r2SCAN + spin-orbit coupling run on Ta₃S₅ in P1 (remark: The undoped crystal's own electrons and holes change the coefficient by 10 μV/K or more up to 10²⁰ per cm³ at 300 K, up to 10²⁰ at 600 K and up to 10²⁰ at 900 K, and the second set's often at heavier doping and lower temperature too. Those values hang on the overlap, and on giving electrons and holes the same relaxation time. r2SCAN can close a real gap. HSE06 gives these bands no gap) finished: Seebeck coefficient α without doping (third most conductive axis, T = 300 K) = 16 μV/K, Seebeck coefficient α without doping (third most conductive axis, T = 600 K) = 13 μV/K, Seebeck coefficient α without doping (third most conductive axis, T = 900 K) = 15 μV/K
bond-order (force field) run on Cd₂ZnTe₃(010) surface in Cc, 6.7 Å film finished: surface energy γ = 0.63 J m-2
r2SCAN run on ScZr₂Al in P4/mmm finished: mass density = 5.03 g/cc, energy relative to competing phases = 32 meV/atom, E_coh per atom = 5.02 eV atom⁻¹, density of states at the Fermi energy = 1.01 per eV per atom
HSE06 run on VTi2Si3C6 in P3m1, at 6 GPa finished: density of states N(E) averaged over approximately EF ± 0.4 eV = 0.177 states/eV per atom
HSE06 run on silver metaborate in C2/c finished: calculated E_gap = 3.22 eV
r2SCAN+rVV10 run on C₄H₁₆I₄N₂O₂Pb in P2₁/c finished: Pb 6p orbital occupancy per atom = 1.6, lead 6p band centre (filled states only, valence band top at zero) = -3.22 eV, C 2p orbital occupancy per atom = 2.8, carbon 2p band centre (filled states only, valence band top at zero) = -6.22 eV, O 2p orbital occupancy per atom = 4.8, oxygen 2p band centre (filled states only, valence band top at zero) = -4.79 eV
r2SCAN with HSE06 band edges run on Hg₂CdZnS₄ in I-42m, vacant Cd site finished: (2+/4+) charge transition level above the VBM = 0.30 eV, (2+/4+) charge transition level below the CBM = 1.07 eV, (0/2+) charge transition level above the VBM = 0.63 eV, (0/2+) charge transition level below the CBM = 0.74 eV, (2-/0) charge transition level above the VBM = 0.69 eV, (2-/0) charge transition level below the CBM = 0.68 eV
HSE06 run on YBiIrO₆ in P-31c finished: calculated E_gap = 0.86 eV
r2SCAN with HSE06 band edges run on CuInSeS in Cc, vacant S site, in the growth that favours it most finished: energy of formation for net charge 0 with the electron chemical potential at the VBM = 1.36 eV, energy of formation for net charge -1 with the electron chemical potential at the VBM = 2.79 eV, energy of formation for net charge -2 with the electron chemical potential at the VBM = 4.32 eV
r2SCAN with HSE06 band edges run on SrCuAs in P63/mmc, interstitial As, in the growth that favours it most (remark: further charges may be stable) finished: energy of formation for net charge 0 with the electron chemical potential at the VBM = 1.79 eV, energy of formation for net charge -1 with the electron chemical potential at the VBM = 1.79 eV, energy of formation for net charge -2 with the electron chemical potential at the VBM = 2.54 eV, energy of formation for net charge -3 with the electron chemical potential at the VBM = 3.41 eV
HSE06 run on PtTeS in C2/m finished: calculated E_gap = 0.00 eV
r2SCAN+U run on CsNiO₂ in C2/c finished: magnetic moment = 0.00 μ_B/atom